First-principles data

formula & space group & functional & result \\
\hline
Ta4CN3 & P-3m1 & GGA-PBEsol & unit cell volume (8 atoms) 85.20 Å³ \\
Au5Ni & P4/mmm & HISS & unit cell volume (6 atoms) 97.60 Å³ \\
AlAs & - & GGA-PBE & unit cell volume (Z = 4) 189.5 Å³ \\
Al3O4 & P63/mmc & r²SCAN & unit cell volume (Z = 8) 589.1 Å³; volume per atom 10.52 Å³ \\
LiHfPtIn & F-43m & r2SCAN+rVV10 & unit cell volume 268.2 Å³; number of atoms in the cell 16 \\
Zn2As3Br & C2/c & GGA-PBEsol & unit cell volume (24 atoms) 528.5 Å³ \\
Pd6NiIn5 & Immm & PET-OMat-S (machine-learned potential) & unit cell volume 413.8 Å³; number of formula units Z 2; volume per atom 17.24 Å³ \\
TaAu & P4/mmm & DFT-LDA & unit cell volume 33.19 Å³; number of formula units Z 1 \\
RbCoHfS3 & P2_1/m & r²SCAN & unit cell volume (Z = 2) 278.3 Å³ \\
Hf2VSe3Te3 & P3m1 & r2SCAN+rVV10 & unit cell volume (Z = 1) 238.5 Å³ \\
BaGdO & P4/nmm & r²SCAN & unit cell volume 421.3 Å³; number of atoms in the cell 12; volume per atom 35.11 Å³ \\
NbFeBe4 & P-6m2 & r²SCAN & unit cell volume (6 atoms) 61.74 Å³; volume per atom 10.29 Å³ \\
antifluorite Na2Se & - & HSE & unit cell volume 313.7 Å³; number of formula units Z 4 \\
Sr4Sn3Si & Pmm2 & GGA-PBEsol & unit cell volume 255.9 Å³; number of formula units Z 1 \\
Hf2RuPt & Fm-3m & r²SCAN & unit cell volume 281.0 Å³; number of formula units Z 4; volume per atom 17.56 Å³ \\
RbKTeBr4I2 & Cm & GGA-PBEsol & unit cell volume (Z = 2) 662.5 Å³ \\
ordered Hf1.5Ti0.5Pt3 & Amm2 & PET-OMat-S (machine-learned potential) & unit cell volume (20 atoms) 348.0 Å³ \\
LaP3O9·3H2O & P-6 & r²SCAN & unit cell volume 240.2 Å³; number of formula units Z 1; volume per atom 10.92 Å³ \\
Pd3Cu2In2 & R-3m & GGA-PBEsol & unit cell volume (hexagonal axes) 324.9 Å³; number of formula units Z 3; volume per atom 15.47 Å³ \\
Cd2STe & P3m1 & Stillinger-Weber (force field) & unit cell volume (4 atoms) 116.5 Å³; volume per atom 29.13 Å³ \\
ordered Hf0.2Zr0.8N & C2/m & GGA-PBEsol & unit cell volume 234.3 Å³; number of atoms in the cell 20 \\
WFeB2 & Amm2 & r²SCAN & unit cell volume 75.04 Å³; number of formula units Z 2; volume per atom 9.380 Å³ \\
NbBr2F2 & Immm & r2SCAN+rVV10 & unit cell volume (Z = 4) 425.4 Å³ \\
W4AlC3 & P6_3/mmc & MACE-MPA-0 (machine-learned potential) & unit cell volume (Z = 2) 187.6 Å³; volume per atom 11.73 Å³ \\